First-principles data

formula; space group; case; method; remark; result
rhombohedral ZrSiC2; R3m; -; r²SCAN; doubtful; c-axis length 16.90 Å
δ′-Ti2N; -; arsenic-for-titanium substitution (AsTi), 1 of 20 replaced; r²SCAN; -; "c-axis length 8.923 Å; average distance from the dopant site to its 3 nearest neighbors 2.532 Å; relative variation of the volume per atom 1.645 %"
tetragonal MgTl2SiTe4; I-42m; uniaxially strained by +3% along [100]; HSE; -; "c-axis length 6.998 Å; density ρ 6.142 g/cm^3; avg. NN distance rNN 2.809 Å; min. Mg–1NN distance 2.817 Å; d_max from Mg to its first coordination shell 2.817 Å; average Poisson strain -0.760 %"
rhombohedral ScAlPAs; R3m; -0.5% isotropic strain within the (11-20) plane; r²SCAN; -; "c-axis length 40.54 Å; density ρ 3.039 g/cm^3; avg. NN distance rNN 2.465 Å; min. P–1NN distance 2.368 Å; d_max from P to its first coordination shell 2.566 Å; strain perpendicular to the (11-20) plane 0.478 %"
tetragonal BaCuO2; P4/nmm; -; r²SCAN; doubtful; c-axis length 7.804 Å
tetragonal Sc2NbZn; P4/mmm; -1.2% isotropic strain within the (100) plane; r²SCAN; -; "c-axis length 7.889 Å; density ρ 5.362 g/cm^3; avg. NN distance rNN 2.916 Å; min. Sc–1NN distance 2.871 Å; d_max from Sc to its first coordination shell 3.155 Å; strain perpendicular to the (100) plane 0.893 %"
rhombohedral ZnAlPS; R3m; +1% isotropic strain within the (10-10) plane; r²SCAN; -; "c-axis length 18.94 Å; density ρ 3.187 g/cm^3; avg. NN distance rNN 2.331 Å; min. S–1NN distance 2.317 Å; d_max from S to its first coordination shell 2.394 Å; strain perpendicular to the (10-10) plane -0.719 %"
LiZn2GaS4; I-42m; -1.6% biaxial strain in the (100) plane; HSE; -; "c-axis length 10.44 Å; density ρ 3.553 g/cm^3; avg. NN distance rNN 2.306 Å; min. S–1NN distance 2.275 Å; d_max from S to its first coordination shell 2.387 Å; strain perpendicular to the (100) plane 1.736 %"
chalcopyrite BeGeN2; -; -0.8% isotropic strain within the (100) plane; r²SCAN; -; "c-axis length 8.372 Å; density ρ 4.981 g/cm^3; avg. NN distance rNN 1.789 Å; min. Be–1NN distance 1.766 Å; d_max from Be to its first coordination shell 1.768 Å; strain perpendicular to the (100) plane 0.661 %"